Computed values

Q: What does r2SCAN meta-GGA give for triclinic KAlAs2O7 [P-1]?
A: The second-order elastic constant C45 is -4.6 GPa, the second-order elastic constant C46 is -2.1 GPa and the second-order elastic constant C56 is -0.1 GPa.

Task: estimate the r2SCAN meta-GGA result for Ba8RhPd2Ag [P2/m].
Answer: second-order elastic constant C46 0.4 GPa

Task: estimate the r2SCAN meta-GGA result for hexagonal NiCu3 [P6_3/mmc].
Answer: second-order elastic constant C11 257 GPa, second-order elastic constant C12 165 GPa, second-order elastic constant C13 112 GPa, second-order elastic constant C33 317 GPa and second-order elastic constant C44 50.6 GPa

Task: estimate the r2SCAN meta-GGA result for tetragonal Y2PdPt3Ga4 [P-4m2].
Answer: second-order elastic constant C11 142 GPa, second-order elastic constant C12 130 GPa, second-order elastic constant C13 126 GPa, second-order elastic constant C33 179 GPa, second-order elastic constant C44 45.4 GPa and second-order elastic constant C66 35.2 GPa

Task: estimate the r2SCAN meta-GGA result for orthorhombic Sc2HfCuAu2Zn3 [Amm2].
Answer: second-order elastic constant C44 37.8 GPa, second-order elastic constant C55 69.9 GPa and second-order elastic constant C66 76.8 GPa

Q: What does r2SCAN meta-GGA give for Rb3Sc(OH)6 [R-3c]?
A: The second-order elastic constant C11 is 52.4 GPa, the second-order elastic constant C12 is 25.5 GPa, the second-order elastic constant C13 is 13.4 GPa, the second-order elastic constant C33 is 37.7 GPa, the second-order elastic constant C44 is 10.5 GPa and the second-order elastic constant C14 is -3.4 GPa.

Q: What does r2SCAN meta-GGA give for monoclinic NiTiVS4 [Cm]?
A: The second-order elastic constant C46 is 4.5 GPa.

Q: What does r2SCAN meta-GGA give for cubic MoMn4Zn [F-43m]?
A: The second-order elastic constant C11 is 220 GPa, the second-order elastic constant C12 is 75.4 GPa and the second-order elastic constant C44 is 91.9 GPa.

Task: estimate the r2SCAN meta-GGA result for tetragonal La2ZnTi2O8 [P-4m2].
Answer: second-order elastic constant C11 271 GPa, second-order elastic constant C12 97.0 GPa, second-order elastic constant C13 126 GPa, second-order elastic constant C33 159 GPa, second-order elastic constant C44 57.4 GPa and second-order elastic constant C66 82.5 GPa

Q: What does r2SCAN meta-GGA give for cubic NdPt4Ge12 [Im-3]?
A: The second-order elastic constant C11 is 173 GPa, the second-order elastic constant C12 is 92.0 GPa and the second-order elastic constant C44 is 14.1 GPa.

Task: estimate the r2SCAN meta-GGA result for LaCuAgIn [F-43m].
Answer: second-order elastic constant C11 112 GPa, second-order elastic constant C12 57.0 GPa and second-order elastic constant C44 13.7 GPa

Task: estimate the r²SCAN+U result for trigonal MgMnSnF6 [P312].
Answer: second-order elastic constant C11 114 GPa, second-order elastic constant C12 70.3 GPa, second-order elastic constant C13 57.2 GPa, second-order elastic constant C33 71.0 GPa, second-order elastic constant C44 30.9 GPa and second-order elastic constant C15 10.2 GPa

Task: estimate the r²SCAN+rVV10 result for triclinic C24H22K2O12P4 [P-1].
Answer: second-order elastic constant C45 2.6 GPa, second-order elastic constant C46 -0.2 GPa and second-order elastic constant C56 -0.7 GPa

Q: What does r2SCAN meta-GGA give for monoclinic BaNdInO4 [P2_1/c]?
A: The second-order elastic constant C46 is 0.3 GPa.

Task: estimate the r²SCAN+rVV10 result for orthorhombic GaTeCl [Pnnm].
Answer: second-order elastic constant C11 47.1 GPa, second-order elastic constant C12 8.9 GPa, second-order elastic constant C13 20.4 GPa, second-order elastic constant C22 28.0 GPa, second-order elastic constant C23 7.1 GPa and second-order elastic constant C33 71.6 GPa

Task: estimate the r2SCAN meta-GGA result for orthorhombic Ti2S [Pnnm].
Answer: second-order elastic constant C44 119 GPa, second-order elastic constant C55 107 GPa and second-order elastic constant C66 66.1 GPa

Q: What does r2SCAN meta-GGA give for monoclinic Sr3Ga4Ge4 [C2/m]?
A: The second-order elastic constant C46 is -7.6 GPa.

Task: estimate the r2SCAN meta-GGA result for orthorhombic Mn3Zn11 [Immm].
Answer: second-order elastic constant C44 47.7 GPa, second-order elastic constant C55 56.5 GPa and second-order elastic constant C66 57.9 GPa

Q: What does r2SCAN meta-GGA give for La3Ti2N6 [I4/mmm]?
A: The second-order elastic constant C11 is 268 GPa, the second-order elastic constant C12 is 129 GPa, the second-order elastic constant C13 is 98.5 GPa, the second-order elastic constant C33 is 280 GPa, the second-order elastic constant C44 is 75.0 GPa and the second-order elastic constant C66 is 77.4 GPa.

Q: What does r2SCAN meta-GGA give for trigonal CaMg2AsP [P3m1]?
A: The second-order elastic constant C11 is 119 GPa, the second-order elastic constant C12 is 37.9 GPa, the second-order elastic constant C13 is 27.5 GPa, the second-order elastic constant C33 is 101 GPa, the second-order elastic constant C44 is 46.4 GPa and the second-order elastic constant C14 is -1.1 GPa.

Q: What does r²SCAN+rVV10 give for Cs2Ag2ZrTe4 [C222]?
A: The second-order elastic constant C44 is 14.0 GPa, the second-order elastic constant C55 is 11.3 GPa and the second-order elastic constant C66 is 14.0 GPa.

Q: What does r2SCAN meta-GGA give for Eu3Ga2 [C2/c]?
A: The second-order elastic constant C11 is 56.3 GPa, the second-order elastic constant C12 is 21.8 GPa, the second-order elastic constant C13 is 22.4 GPa, the second-order elastic constant C22 is 48.9 GPa, the second-order elastic constant C23 is 22.9 GPa and the second-order elastic constant C33 is 64.5 GPa.

Task: estimate the r2SCAN meta-GGA result for cubic BaLa2O4 [Fd-3m].
Answer: second-order elastic constant C11 116 GPa, second-order elastic constant C12 81.0 GPa and second-order elastic constant C44 37.5 GPa

Task: estimate the r2SCAN meta-GGA result for orthorhombic BaAgScS3 [Pnma].
Answer: second-order elastic constant C11 91.4 GPa, second-order elastic constant C12 33.8 GPa, second-order elastic constant C13 32.0 GPa, second-order elastic constant C22 113 GPa, second-order elastic constant C23 39.6 GPa and second-order elastic constant C33 98.8 GPa